Computed values

Within r2SCAN, a crystalline AuIr/HfO2 stack, with 4.5 interfacial O atoms per nm² (remark: a learned potential made the glass; this method failed its lab check) is found to have an effective work function of 6.050 eV.
an AlCr/HfO2 stack was studied in r2SCAN (remark: a learned potential made the glass; this method failed a lab check: effective work function on HfO₂), where its effective work function equals 3.340 eV.